Calculated properties

tetragonal Ni<sub>4</sub>Sb<sub>4</sub>Zr<sub>3</sub> [I-42m] / r²SCAN / volume 20.1 Å³/atom
monoclinic Ca<sub>2</sub>Cl<sub>6</sub>Se<sub>3</sub>Sr<sub>4</sub> [C2/m] / r2SCAN+rVV10 / volume 28.7 Å³/atom